First-principles data

Task: estimate the PBEsol+DMFT at 600 K with U = 6.5 eV result for ZnNiRuO4 in P4122 (u: 6.5, double counting: following, bands: pbesol, kelvin: 600).
Answer: magnetic-ion character at the poorer band edge in DMFT, set to 0 if gapless or if a wide band determines the gap 0.00 %

Task: estimate the r²SCAN+DMFT at 600 K result for Sr4Nb3O10 in I4/mmm (double counting: following, kelvin: 600).
Answer: magnetic-ion character at the poorer band edge in DMFT, set to 0 if gapless or if a wide band determines the gap 0.00 %

Q: What does PBEsol+DMFT at 600 K with a fixed double counting give for Fe6Ga in R-3m?
A: The magnetic-ion character at the poorer band edge in DMFT, set to 0 if gapless or if a wide band determines the gap is 0.00 % and the mean long-time local moment on iron in dynamical mean-field theory is 1.76 Bohr magnetons.

Task: estimate the r²SCAN+DMFT at 600 K with a fixed double counting result for TiTa5C3 in C2/m.
Answer: magnetic-ion character at the poorer band edge in DMFT, set to 0 if gapless or if a wide band determines the gap 0.00 %

Task: estimate the PBEsol+DMFT at 600 K with a fixed double counting result for trirutile Ta2VO6 (double counting: fixed, bands: pbesol, kelvin: 600).
Answer: magnetic-ion character at the poorer band edge in DMFT, set to 0 if gapless or if a wide band determines the gap 5 %

Task: estimate the r²SCAN+DMFT at 600 K with a fixed double counting result for Dy4CoCd in F-43m (double counting: fixed, bands: r2scan, kelvin: 600) (remark: 4f levels left out).
Answer: magnetic-ion character at the poorer band edge in DMFT, set to 0 if gapless or if a wide band determines the gap 0.00 %

Task: estimate the PBEsol+DMFT at 600 K with J = 0.2 eV and a fixed double counting result for Ti2VIn in Fm-3m (j: 0.2, double counting: fixed, bands: pbesol, kelvin: 600).
Answer: magnetic-ion character at the poorer band edge in DMFT, set to 0 if gapless or if a wide band determines the gap 0.00 %

Q: What does r²SCAN+DMFT at 600 K with a fixed double counting give for ScTi3Mn8 in R3m (double counting: fixed, bands: r2scan, kelvin: 600)?
A: The magnetic-ion character at the poorer band edge in DMFT, set to 0 if gapless or if a wide band determines the gap is 0.00 %.